Computed values

BaO3Sb (space group R-3) by r²SCANh -> unit-cell volume (hexagonal axes) 454.2 Å³, number of atoms in the cell 30, volume per atom 15.14 Å³
GeSSnTe (space group R3m) by MACE-MPA-0 (machine-learned potential) -> unit-cell volume (hexagonal axes) 329.2 Å³, number of formula units Z 3, volume per atom 27.43 Å³
Ni2IrZn4 (space group I4/mmm) by r2SCAN meta-GGA -> unit-cell volume (14 atoms) 192.6 Å³, volume per atom 13.76 Å³
K2O2Pd (space group Immm) by r²SCAN+rVV10 -> unit-cell volume (Z = 2) 157.8 Å³
Mg7N2Sc3 (space group P-3m1) by r2SCAN meta-GGA -> unit-cell volume (Z = 1) 230.0 Å³, volume per atom 19.17 Å³
Ag4S3 (space group I41/amd) by r2SCAN meta-GGA -> unit-cell volume (28 atoms) 679.2 Å³, volume per atom 24.26 Å³
InS2Tl-II (space group R-3m) by r²SCANh -> unit-cell volume (hexagonal axes) 289.6 Å³, number of atoms in the cell 12
ordered Hg0.5Zn0.5Te (space group P3m1) by DFT-LDA -> unit-cell volume (12 atoms) 367.2 Å³
GeN4Si2 (space group R3m) by GGA-PBEsol -> unit-cell volume (hexagonal axes) 373.8 Å³, number of formula units Z 6
P4V (space group C2/m) by GGA-PBEsol -> unit-cell volume 152.4 Å³, number of atoms in the cell 10
Sn (space group P63/mmc) by PBE+D3 -> unit-cell volume 288.8 Å³, number of atoms in the cell 8, volume per atom 36.10 Å³
Cu4Dy2Mg2S9Sr2 (space group C2/m) by r2SCAN meta-GGA -> unit-cell volume 753.2 Å³, number of formula units Z 2